{"formula": "Sc1.3Y0.7Si2O7", "sg": "C2/m, No. 12", "case": "chemically disordered alloy", "xc": "DFT (r2SCAN)", "remark": "The cell didn't keep the structure that is given, since the atoms of one kind of site moved 0.12 Å together, so its values are those of a distorted form", "ΔH_mix [meV atom⁻¹]": 5.5, "ΔH_mix/[x(1 − x)] [eV per shared site]": 0.133, "theoretical density [g/cm³]": 3.64, "volume expansion relative to Vegard's rule [%]": -0.4}
{"formula": "HgS0.743Te0.257", "sg": "F-43m, No. 216", "case": "chemically disordered alloy", "xc": "r2SCAN+rVV10", "ΔH_mix [meV atom⁻¹]": 15.5, "ΔH_mix/[x(1 − x)] [eV per shared site]": 0.162, "theoretical density [g/cm³]": 7.73, "volume expansion relative to Vegard's rule [%]": -0.5}
{"formula": "Mo3Ge0.5Ga0.5", "sg": "Pm-3n, No. 223", "case": "chemically disordered alloy", "xc": "DFT (r2SCAN)", "ΔH_mix [meV atom⁻¹]": -4.9, "ΔH_mix/[x(1 − x)] [eV per shared site]": -0.078, "theoretical density [g/cm³]": 9.91, "volume expansion relative to Vegard's rule [%]": 0.0}
{"formula": "NiSc0.762Zn0.238Sb", "sg": "F-43m, No. 216", "case": "chemically disordered alloy", "xc": "DFT (r2SCAN)", "ΔH_mix [meV atom⁻¹]": 34.2, "ΔH_mix/[x(1 − x)] [eV per shared site]": 0.566, "theoretical density [g/cm³]": 6.91, "volume expansion relative to Vegard's rule [%]": 0.9}
{"formula": "Lu2Ti0.5Sn1.5O7", "sg": "Fd-3m", "case": "random alloy", "xc": "DFT (r2SCAN)", "ΔH_mix [meV atom⁻¹]": 4.1, "ΔH_mix/[x(1 − x)] [eV per shared site]": 0.121, "theoretical density [g/cm³]": 8.24, "volume expansion relative to Vegard's rule [%]": 0.1}
{"formula": "Al1.5Ti0.5O3", "sg": "P-1, No. 2", "case": "chemically disordered alloy", "xc": "r2SCAN+U", "ΔH_mix [meV atom⁻¹]": 46.8, "ΔH_mix/[x(1 − x)] [eV per shared site]": 0.624, "net spin moment ms [μB per atom]": 0.00, "theoretical density [g/cm³]": 4.10, "volume expansion relative to Vegard's rule [%]": 0.6}
{"formula": "Mg0.756Zn0.244Te", "sg": "F-43m", "case": "random alloy", "xc": "r2SCAN+rVV10", "ΔH_mix [meV atom⁻¹]": 11.7, "ΔH_mix/[x(1 − x)] [eV per shared site]": 0.127, "theoretical density [g/cm³]": 4.20, "volume expansion relative to Vegard's rule [%]": -0.1}
{"formula": "LuNi0.5Fe0.5O3", "sg": "Pnma", "case": "random alloy", "xc": "r2SCAN+U", "ΔH_mix [meV atom⁻¹]": 16.9, "ΔH_mix/[x(1 − x)] [eV per shared site]": 0.337, "net spin moment ms [μB per atom]": 0.60, "theoretical density [g/cm³]": 8.73, "volume expansion relative to Vegard's rule [%]": 0.4}
{"formula": "Hf0.75Mn0.25CoGe", "sg": "Pnma, No. 62", "case": "chemically disordered alloy", "xc": "DFT (r2SCAN)", "ΔH_mix [meV atom⁻¹]": 20.8, "ΔH_mix/[x(1 − x)] [eV per shared site]": 0.333, "net spin moment ms [μB per atom]": 0.58, "theoretical density [g/cm³]": 10.48, "volume expansion relative to Vegard's rule [%]": 1.3}
{"formula": "Zn0.378Mg0.622Se", "sg": "F-43m, No. 216", "case": "chemically disordered alloy", "xc": "r2SCAN+rVV10", "ΔH_mix [meV atom⁻¹]": 12.9, "ΔH_mix/[x(1 − x)] [eV per shared site]": 0.110, "theoretical density [g/cm³]": 4.00, "volume expansion relative to Vegard's rule [%]": 0.0}
{"formula": "Ti0.5Nb1.5AlC", "sg": "P6_3/mmc, No. 194", "case": "chemically disordered alloy", "xc": "DFT (r2SCAN)", "ΔH_mix [meV atom⁻¹]": -14.6, "ΔH_mix/[x(1 − x)] [eV per shared site]": -0.156, "theoretical density [g/cm³]": 5.85, "volume expansion relative to Vegard's rule [%]": -0.1}
{"formula": "Cu3V0.5P1.5O8", "sg": "P-1, No. 2", "case": "chemically disordered alloy", "xc": "DFT (r2SCAN)", "ΔH_mix [meV atom⁻¹]": 4.4, "ΔH_mix/[x(1 − x)] [eV per shared site]": 0.153, "net spin moment ms [μB per atom]": 0.00, "theoretical density [g/cm³]": 4.46, "volume expansion relative to Vegard's rule [%]": -0.1}
{"formula": "Co0.25Mn0.75Si", "sg": "P213", "case": "random alloy", "xc": "DFT (r2SCAN)", "ΔH_mix [meV atom⁻¹]": 23.9, "ΔH_mix/[x(1 − x)] [eV per shared site]": 0.255, "net spin moment ms [μB per atom]": 0.77, "theoretical density [g/cm³]": 6.08, "volume expansion relative to Vegard's rule [%]": -0.2}
{"formula": "MgMo0.65W0.35O4", "sg": "P2/c, No. 13", "case": "chemically disordered alloy", "xc": "DFT (r2SCAN)", "ΔH_mix [meV atom⁻¹]": -0.2, "ΔH_mix/[x(1 − x)] [eV per shared site]": -0.004, "theoretical density [g/cm³]": 5.46, "volume expansion relative to Vegard's rule [%]": 0.0}
{"formula": "Ag0.746Au0.254", "sg": "Fm-3m, No. 225", "case": "chemically disordered alloy", "xc": "DFT (r2SCAN)", "ΔH_mix [meV atom⁻¹]": -45.0, "ΔH_mix/[x(1 − x)] [eV per shared site]": -0.238, "theoretical density [g/cm³]": 12.5, "volume expansion relative to Vegard's rule [%]": -0.1}
{"formula": "In0.35Sc0.65NbO4", "sg": "P2/c, No. 13", "case": "chemically disordered alloy", "xc": "DFT (r2SCAN)", "ΔH_mix [meV atom⁻¹]": 2.3, "ΔH_mix/[x(1 − x)] [eV per shared site]": 0.060, "theoretical density [g/cm³]": 5.31, "volume expansion relative to Vegard's rule [%]": 0.0}